Calculated properties

When CuAl2O4 [I41/amd] is calculated with r2SCAN+U, the gain of a spin spiral over the lowest collinear order is 0.0 meV per magnetic atom, the twist of the spin spiral is 0 ° per nm, the angle from collinear of the spiral's nearest spins that turn is 0.00 ° and the share of a twist's cost that competing couplings take away is 100 %.
When ScTiRuO₆ [P312, No. 149] is calculated with r2SCAN+U, the gain of a spin spiral over the lowest collinear order is 2.3 meV per magnetic atom, the twist of the spin spiral is 587 ° per nm, the period of the spin spiral is 6 Å and the angle from collinear of the spiral's nearest spins that turn is 24 °.